ZrMg2BiO6 (R3, no. 146) was studied in r2SCAN meta-GGA, where its isochoric heat capacity (50 K) equals 23 J/(mol K), its isochoric heat capacity (100 K) equals 72 J/(mol K), its isochoric heat capacity (200 K) equals 156 J/(mol K), its isochoric heat capacity (298 K) equals 197 J/(mol K), its isochoric heat capacity (600 K) equals 234 J/(mol K) and its isochoric heat capacity (1000 K) equals 244 J/(mol K). The (10-10) surface of VIrGa (P-62m) (6.2 Å film) was studied in PBEsol+DMFT (remark: doubtful: the result may owe much to the strain of another method's geometry), where its electronic heat capacity coefficient γ equals 24.126 mJ/(mol K²). Within r2SCAN meta-GGA, RhY6S4 (Cmcm, no. 63) is found to have an energy above hull of 0.0 meV/atom, a cohesive energy of 5.65 eV/atom, a states at Fermi level of 0.43 per eV per atom, an unenhanced Sommerfeld coefficient of 11.1 mJ/(mol K²) and a density of 5.09 g/cm³. GaCu2Ti2 (P4/mbm, no. 127) was studied in r2SCAN meta-GGA, where its energy above hull equals 93 meV/atom, its cohesive energy equals 4.21 eV/atom, its states at Fermi level equals 0.44 per eV per atom, its unenhanced Sommerfeld coefficient equals 5.20 mJ/(mol K²) and its density equals 6.72 g/cm³. Within r2SCAN meta-GGA, Ca2Sc2Sn2O (I4/mmm) is found to have an energy above hull of 0.0 meV/atom, a cohesive energy of 4.64 eV/atom, a states at Fermi level of 0.10 per eV per atom, an unenhanced Sommerfeld coefficient of 1.61 mJ/(mol K²), a density of 4.35 g/cm³ and a formation energy with spin-orbit coupling of -1.555 eV/atom. Within r2SCAN+rVV10, MgCaBaAs2 (Cmc21, no. 36) is found to have a vibrational entropy (50 K) of 22.0 J/(mol K), a vibrational entropy (100 K) of 66.0 J/(mol K), a vibrational entropy (200 K) of 135.0 J/(mol K), a vibrational entropy (298 K) of 181.0 J/(mol K), a vibrational entropy (600 K) of 265.5 J/(mol K) and a vibrational entropy (1000 K) of 328.5 J/(mol K). RhGaLi4O6 (C2, no. 5) was studied in r2SCAN meta-GGA, where its energy above hull equals 23 meV/atom, its cohesive energy equals 4.43 eV/atom, its states at Fermi level equals 0.23 per eV per atom, its unenhanced Sommerfeld coefficient equals 6.6 mJ/(mol K²) and its density equals 4.67 g/cm³. Within PBEsol+DMFT, ZnTiSc2N (P4/mmm, no. 123) (-4.5% uniaxial strain parallel to [001]) is found to have an electronic heat capacity coefficient γ of 9.055 mJ/(mol K²).